| Compound | Space group | Method | Remark | MgPbSn<sub>4</sub>Se<sub>6</sub>–MgPbSn<sub>4</sub>S<sub>6</sub> mixing energy (P2/m endmembers as reference) [meV per atom] |
|---|---|---|---|---|
| MgPbSn<sub>4</sub>Se<sub>3</sub>S<sub>3</sub> | P2/m, #10 | MACE-MPA-0 (machine-learned potential) | doubtful: the cell and its end members may not have kept one structure | 3.551 |